DFT results

Gd₃InO₆ (space group R3̄) / r2SCAN+rVV10 / unit cell volume (hexagonal axes, 60 atoms) 895.2 Å³
VCo₄Al₅ (space group P4/mmm) / PBEsol / unit cell volume (Z = 1) 117.9 Å³
face-centered cubic K / PBE / unit cell volume 253.0 Å³ / number of atoms in the cell 4
RbSc₅Te₈ (space group C2/m) / HSE06 / unit cell volume 895.2 Å³ / number of atoms in the cell 28
SrRhNi (space group Imma) / HSE06 / unit cell volume (Z = 4) 212.1 Å³ / volume per atom 17.67 Å³
CsRbLiRhBr₆ (space group P3m1) / PET-OMAD-S (machine-learned potential) / unit cell volume (10 atoms) 300.4 Å³
TaSn₂Te₆ (space group P3̄m1) / LDA / unit cell volume 253.6 Å³ / number of formula units Z 1
BaAgZn₂Ga (space group Imm2) / PET-OMAD-S (machine-learned potential) / unit cell volume 219.0 Å³ / number of formula units Z 2
CsNi₂F₆ (space group Fd3̄m) / PBE+U / unit cell volume (Z = 8) 1094 Å³ / volume per atom 15.20 Å³
MoReS2Se2 (space group P3m1) / LDA / unit cell volume (Z = 1) 106.7 Å³ / volume per atom 17.78 Å³
Cs₈Ta₇SbF₄₈ (space group R3) / r2SCAN / unit cell volume (hexagonal axes) 3719 Å³ / number of formula units Z 3 / volume per atom 19.37 Å³
Sr₂NiO₄ (space group Fd3̄m) / SevenNet-l3i5 (machine-learned potential) / unit cell volume 885.9 Å³ / number of formula units Z 8